First-principles data

We ran PET-OMAD-S (machine-learned potential) on W<sub>5</sub>Mo<sub>4</sub> (space group I4/mmm, #139) and found that its lowest ω<sub>opt</sub>(Γ) (< 0 if imaginary) is 117.6 cm^-1. We ran SevenNet-l3i5 (machine-learned potential) on Ti<sub>3</sub>C<sub>2</sub>N (space group P-3m1, #164) (+1.6% [1-100] uniaxial strain) and found that its lowest ω<sub>opt</sub>(Γ) (< 0 if imaginary) is 171.7 cm^-1. When Mg<sub>2</sub>ScAl<sub>3</sub>O<sub>8</sub> (space group Cm, #8) is calculated with MACE-MPA-0 (machine-learned potential), the lowest ω<sub>opt</sub>(Γ) (< 0 if imaginary) is 50.47 cm^-1. When RbAgTe (space group P-6m2, #187) is calculated with vdW-DF3-opt2, the lowest ω<sub>opt</sub>(Γ) (< 0 if imaginary) is 55.73 cm^-1. We ran DFT-r2SCAN on Mg<sub>4</sub>ZnSe<sub>5</sub> (space group R3m, #160) (at the lattice parameters of Mg<sub>4</sub>ZnS<sub>5</sub>) and found that its lowest ω<sub>opt</sub>(Γ) (< 0 if imaginary) is 22.51 cm^-1. We ran DFT-PBEsol on Mg<sub>2</sub>YSi<sub>2</sub> (space group P4/mmm, #123) (biaxially strained by +1.6% in the (001) plane) and found that its lowest ω<sub>opt</sub>(Γ) (< 0 if imaginary) is 136.9 cm^-1. We ran DFT-r2SCAN on AlBNSb (space group Pmm2) and found that its lowest ω<sub>opt</sub>(Γ) (< 0 if imaginary) is 131.0 cm^-1. When Sr<sub>2</sub>CaO<sub>3</sub> (space group P-3m1, #164) is calculated with PET-OMat-S (machine-learned potential), the lowest ω<sub>opt</sub>(Γ) (< 0 if imaginary) is 93.57 cm^-1, the orientation-averaged phonon thermal conductivity at 300 K is 5.985 W/m·K, the lattice thermal conductivity κ<sub>⊥</sub> (normal to c) at 300 K is 5.834 W/m·K, the κ<sub>L</sub> along the c axis at 300 K is 6.286 W/m·K and the average κ<sub>L</sub> at 300 K (isotopically pure) is 6.003 W/m·K.